Calculated properties

CsRb2CrO3 [P213]; PBE+U; conventional cell volume (28 atoms): 714.6 Å³
Sr4Pt2Cd6Al5Ga3 [Fmm2]; PBEsol; unit cell volume: 1782 Å³; number of atoms in the cell: 80
Fe7B3 [P63mc]; r2SCAN; cell volume V (20 atoms): 191.4 Å³; volume per atom: 9.570 Å³
HfZrC2 [Pmmn]; PBEsol; volume of the unit cell (8 atoms): 99.77 Å³
rocksalt tantalum carbide [Fm-3m]; SevenNet-l3i5 (machine-learned potential); volume of the conventional unit cell: 90.00 Å³; number of atoms in the cell: 8
ScNi4Zn [F-43m]; SevenNet-0 (machine-learned potential); unit-cell volume (24 atoms): 310.4 Å³; volume per atom: 12.93 Å³
BaTiP2 [C2/m]; r2SCAN; conventional cell volume (Z = 2): 182.3 Å³; volume per atom: 22.79 Å³
In3Ga3Al2N8 [P3m1]; PET-OMat-S (machine-learned potential); conventional cell volume: 208.5 Å³; number of formula units Z: 1
In3Ga2AlP6 [C2]; r2SCAN; cell volume (24 atoms): 550.1 Å³
Ba2UCuS6 [Fm-3m]; SevenNet-l3i5 (machine-learned potential); unit-cell volume (Z = 4): 986.8 Å³
K4Pd2S3O3 [Cm]; PBEsol; volume of the unit cell (24 atoms): 457.8 Å³
ScCuS2 [P3m1]; optB88-vdW; unit cell volume: 73.56 Å³; number of formula units Z: 1
CsCl-type GdRh; optB86b-vdW; cell volume V (Z = 1): 40.36 Å³
HfBe [Cmcm]; r2SCAN; unit cell volume: 124.3 Å³; number of atoms in the cell: 8
MnSi [F-43m]; LDA; volume of the conventional unit cell (8 atoms): 143.4 Å³; volume per atom: 17.92 Å³
Rb3AcNp2S6 [C2/m]; r²SCAN+rVV10; volume of the unit cell (Z = 2): 718.1 Å³; volume per atom: 29.92 Å³
Cu3Mg5CoO9 [P-1]; HSE06; unit cell volume (36 atoms): 344.9 Å³
GdFeO3-type SRO; PBEsol; volume of the unit cell (20 atoms): 236.7 Å³; volume per atom: 11.83 Å³
AgTe [P63/mmc]; PBE; unit cell volume (4 atoms): 101.8 Å³
CeAs [Fm-3m]; r2SCAN; volume of the unit cell: 225.8 Å³; number of formula units Z: 4
LaAuIn [P-62m]; r2SCAN; conventional cell volume (Z = 3): 229.0 Å³
CrZrCN [Cm]; PBE; unit cell volume (Z = 2): 86.32 Å³
InSe [C2/m]; vdW-DF2; unit cell volume (24 atoms): 805.7 Å³; volume per atom: 33.57 Å³
Ga6P5As [Pmm2]; GFN1-xTB (tight binding); volume of the conventional unit cell (12 atoms): 272.9 Å³